Calculated properties

potassium dysprosium chloride K2DyCl5 (No. 62) / r2SCAN+rVV10 / volume of the conventional unit cell (Z = 4) 826.9 Å³ / volume per atom 25.84 Å³
Mo2Ru3 intermetallic (No. 164) / SevenNet-0 (machine-learned potential) / volume of the conventional unit cell 148.4 Å³ / number of formula units Z 2
Cd8S5Se3 (No. 156) / r²SCAN / volume of the conventional unit cell 426.4 Å³ / number of formula units Z 1
dysprosium nickel antimonide DyNiSb (No. 216) / HSEsol / volume of the conventional unit cell 242.9 Å³ / number of atoms in the cell 12 / volume per atom 20.24 Å³
Ta2Te3S (No. 156) / rev-vdW-DF2 / volume of the conventional unit cell (6 atoms) 153.4 Å³ / volume per atom 25.57 Å³
MnAlZr2O5N (No. 157) / r2SCAN+U / volume of the conventional unit cell (30 atoms) 355.2 Å³
Ba2TlIn intermetallic (No. 225) / r²SCAN / volume of the conventional unit cell 621.4 Å³ / number of formula units Z 4 / volume per atom 38.84 Å³
gold copper germanide AuCu6Ge (No. 187) / r²SCAN / volume of the conventional unit cell (Z = 1) 101.9 Å³
potassium lithium tin sulfide KLiSnS2 (No. 12) / r2SCAN+rVV10 / volume of the conventional unit cell 514.8 Å³ / number of formula units Z 4
BaCaZn2Ga2 intermetallic (No. 164) / r²SCAN / volume of the conventional unit cell (6 atoms) 145.2 Å³ / volume per atom 24.20 Å³
Ti2Co intermetallic (No. 140) / PET-OMat-S (machine-learned potential) / volume of the conventional unit cell 177.2 Å³ / number of formula units Z 4 / volume per atom 14.76 Å³
titanium aluminum nitride Ti7AlN2 (No. 225) / AM05 / volume of the conventional unit cell 554.0 Å³ / number of atoms in the cell 40
strontium fluorochloride (No. 166) / HSE06+D3 / volume of the conventional unit cell (hexagonal axes) 412.6 Å³ / number of atoms in the cell 18
strontium molybdenum selenide SrMoSe4 (No. 88) / PET-OMat-S (machine-learned potential) / volume of the conventional unit cell 725.8 Å³ / number of formula units Z 4
cesium telluride (No. 164) / HSE06+D3 / volume of the conventional unit cell (Z = 1) 144.5 Å³
BaRhAl6 (P4/mmm) / r²SCAN / volume of the conventional unit cell 163.7 Å³ / number of atoms in the cell 8 / volume per atom 20.46 Å³